According to r2SCAN+rVV10, chalcopyrite TlCuS2 in I-42d has a net magnetic moment of 0.00 μB per formula unit.